Calculated properties

the hafnium aluminum carbide HfAl₄C₄ [#164] (temperature: 300) was studied in Boltzmann equation in PET-MAD, on a structure that the potential relaxed and DFT didn't (remark: without scattering by electrons), where its b-axis lattice thermal conductivity at 300 K (machine-learned interatomic potential, phonon BTE) equals 32.45 W/m-K and its c-axis phonon thermal conductivity κ_ph at T = 300 K (Boltzmann transport equation, MLFF) equals 7.50 W/m-K.
Within Boltzmann equation in PET-OMat, on a structure that the potential relaxed and DFT didn't, ZnMnSnO4 [P4122] (temperature: 300) (remark: without scattering by spins) is found to have a b-axis lattice thermal conductivity at 300 K (machine-learned interatomic potential, phonon BTE) of 3.95 W/m-K and a c-axis phonon thermal conductivity κ_ph at T = 300 K (Boltzmann transport equation, MLFF) of 4.97 W/m-K.